Simulation summary

tetragonal ThRu2Si2 (I4/mmm)
functional: DFT (r2SCAN)
heat of formation: -0.99 eV per atom

tetragonal Cs2ReOF4 (P4/mmm)
functional: DFT-PBE
ρ: 4.98 g/cm^3
E_hull (compound itself excluded from the hull): 58 meV per atom
crystal binding energy relative to isolated atoms: 4.44 eV per atom

orthorhombic TaNiTe2 (Pmna)
functional: r2SCAN+rVV10
heat of formation: -0.42 eV per atom

monoclinic Cs2Co2O5 (C2/m)
functional: r2SCAN+U
ferromagnetic stabilization energy relative to the lowest competing magnetic order: -466.2 meV per magnetic atom

orthorhombic NbMnAs (Pnma), transition: Néel
functional: PBE force theorem, Monte Carlo
force-theorem Neel temperature: 434 K

monoclinic Rb2ReO4 (C2/m)
functional: DFT (r2SCAN)
magnetic moment per atom: 0.00 Bohr magnetons per atom

B2PSb (R3m), +3% biaxial strain in the (0001) plane
functional: GW (G0W0 from PBE)
calculated direct band gap: 1.714 eV

CaSO4 (P-43m)
functional: DFT (r2SCAN)
magnetic moment per atom: 0.00 Bohr magnetons per atom

Li3Sr3Ni4N4 (Immm)
functional: DFT (r2SCAN)
ρ: 4.08 g/cm^3
E_hull (compound itself excluded from the hull): -34 meV per atom
crystal binding energy relative to isolated atoms: 3.99 eV per atom
DOS at the Fermi level: 0.42 per eV per atom

monoclinic Sr2Ni5Si3 (P2_1/m)
functional: r2SCAN+rVV10
heat of formation: -0.49 eV per atom

Cs2NaMn3Sn3 (P6/mmm)
functional: DFT (r2SCAN)
ρ: 3.77 g/cm^3
E_hull (compound itself excluded from the hull): 666 meV per atom
crystal binding energy relative to isolated atoms: 2.03 eV per atom
DOS at the Fermi level: 0.41 per eV per atom

Ir3P2 (P-4m2)
functional: DFT (r2SCAN)
ρ: 14.73 g/cm^3
crystal binding energy relative to isolated atoms: 6.00 eV per atom
DOS at the Fermi level: 0.667 per eV per atom

wurtzite ZnS, +1.5% biaxial strain parallel to (0001)
functional: DFT-PBEsol
strain component in the direction normal to (0001): -0.916 %

CrB-type VB (Cmcm)
functional: PET-OMAD-S (machine-learned potential)
remark: without LO-TO splitting
highest Γ-point phonon frequency: 779 cm-1

tetragonal TaGe2 (I4/mcm)
functional: r2SCAN+rVV10
calculated VBM–CBM gap: 0.00 eV
experiment: TaGe2 (C40, P6222): band gap 0 eV (a metal, no gap)

trigonal PbHgTe2 (P3m1), sheet, 3-layer stack
functional: r2SCAN+D3(BJ)
remark: doubtful: the gap is so narrow that the bands may be crossed or inverted
calculated direct band gap: 0.197 eV